First-principles data

1. orthorhombic intermetallic AuAg$_{2}$Sn$_{3}$ [Fmm2]: DFT (PBEsol) unit cell volume (24 atoms) 508.2 Å³, volume per atom 21.17 Å³
2. hexagonal francium cesium manganese bromide FrCsMn$_{2}$Br$_{6}$ [P$\bar{6}$m2]: DFT (PBEsol) (remark: not the ground state) unit-cell volume (10 atoms) 318.4 Å³
3. hexagonal WSnS$_{2}$Se$_{2}$ [P$\bar{6}$m2]: DFT (LDA) unit cell volume (Z = 1) 122.2 Å³
4. orthorhombic intermetallic Sc$_{3}$IrZn [Cmcm]: DFT (r2SCAN) unit cell volume (20 atoms) 383.4 Å³